First-principles data

DFT (r2SCAN) predicts that Mg2IrAl3 [P63/mmc] has an Ir 5d electron count per atom (filled states) of 8.4, an occupied Ir 5d band centre relative to E_F of -2.97 eV, an Al 3p electron count per atom (filled states) of 2.7 and an occupied Al 3p band centre relative to E_F of -3.73 eV.
DFT (r2SCAN) predicts that InIrTi₂ [P4/mmm] has an In 5p electron count per atom (filled states) of 2.5 and an occupied In 5p band centre relative to E_F of -3.15 eV.
r2SCAN+U gives CsCeIn2Cl6 [R3] a Cs 5p electron count per atom (filled states) of 6.0, a mean energy of the filled cesium 5p states measured from the valence band edge of -7.89 eV, a Ce 5d electron count per atom (filled states) of 1.5, a Ce 4f electron count per atom (filled states) of 1.2, a mean energy of the filled cerium 4f states measured from the valence band edge of -0.20 eV and an In 5s electron count per atom (filled states) of 1.9.
DFT (r2SCAN) gives lanthanum disilicate (La₂Si₂O₇) [P2₁/c] a La 5d electron count per atom (filled states) of 1.1, a mean energy of the filled lanthanum 5d states measured from the valence band edge of -2.51 eV, a La 4f electron count per atom (filled states) of 0.2, a mean energy of the filled lanthanum 4f states measured from the valence band edge of -1.48 eV, a Si 3p electron count per atom (filled states) of 0.9 and a mean energy of the filled silicon 3p states measured from the valence band edge of -3.65 eV.